DFT results

When amorphous Ni40W30B20P10 is calculated with r²SCAN (remark: a learned potential made the glass; this method failed its lab check), the total thermal conductivity κ_tot at T = 300 K is 4.49 W/m·K, the 300 K electronic heat conductivity λ_e is 3.96 W/m·K and the κ_ph at 300 K is 0.54 W/m·K. We ran r²SCAN on amorphous Ni–W–Zr (67 at.% Ni, 17 at.% W and 16 at.% Zr) (remark: a learned potential made the glass; some cells are partly ordered; this method failed its lab check) and found that its total thermal conductivity κ_tot at T = 300 K is 5.43 W/m·K, its 300 K electronic heat conductivity λ_e is 4.76 W/m·K and its κ_ph at 300 K is 0.68 W/m·K. We ran r²SCAN on amorphous W–Al–Zr (58 at.% W, 21 at.% Al and 21 at.% Zr) (remark: a learned potential made the glass; this method failed its lab check) and found that its total thermal conductivity κ_tot at T = 300 K is 4.76 W/m·K, its 300 K electronic heat conductivity λ_e is 4.30 W/m·K and its κ_ph at 300 K is 0.46 W/m·K. When amorphous Zr77Ni9P8Ta6 is calculated with r²SCAN (remark: a learned potential made the glass; this method failed its lab check), the total thermal conductivity κ_tot at T = 300 K is 5.10 W/m·K, the 300 K electronic heat conductivity λ_e is 4.57 W/m·K and the κ_ph at 300 K is 0.54 W/m·K. We ran r²SCAN on amorphous Zr–Ti–Al (63 at.% Zr, 27 at.% Ti and 10 at.% Al) (remark: a learned potential made the glass; this method failed its lab check) and found that its total thermal conductivity κ_tot at T = 300 K is 5.10 W/m·K, its 300 K electronic heat conductivity λ_e is 4.49 W/m·K and its κ_ph at 300 K is 0.60 W/m·K.